Simulation summary

Formula; Space group; Case; Method; Result; expt.
BiZrTaO6; P-31c; -; r2SCAN; "average Bader volume of Bi 18.1 Å^3; average Bader volume of Zr 10.1 Å^3; average Bader volume of Ta 9.0 Å^3; average Bader volume of O 14.5 Å^3"; -
InGaZnO4; P2/m; Si on Ga's site next to a vacancy of Zn, an ordered alloy; PBE0; "metastable trap level E_t − E_v (1+/0) 1.30 eV; metastable trap level E_t − E_v (0/1-) 1.29 eV"; -
monoclinic Fe2(SO4)3; -; -; r2SCAN+U; "mass density 3.18 g/cc; energy relative to competing phases -81 meV/atom"; Fe2(SO4)3 (orthorhombic): density 3.097 g/cm³ (291 K)
Ca3RuO6; R-3; -; r2SCAN; enthalpy of formation -2.41 eV per atom; -